Computed values

monoclinic NbO8Ta3 (C2/m, #12) by PBEsol => unit cell volume 280.3 Å³, number of formula units Z 2